CdAgCsCl4 (P2_1/m, No. 11) by r²SCAN+rVV10 -> distance to the convex hull 82 meV per atom, cohesive energy E_c 2.95 eV/atom, density 4.03 g/cc
Nb2TaHf3C6 (C2/m, No. 12) by PET-MAD-S 1.6 (machine-learned potential) -> lowest zone-centre optic mode frequency (negative when imaginary) 109.5 1/cm